compound & space group & functional & density of states within about 0.2 eV of the Fermi level [states/eV per atom] \\
\hline
Hf2PdNi3Al2 & P3m1 & HSE06 & 0.464 \\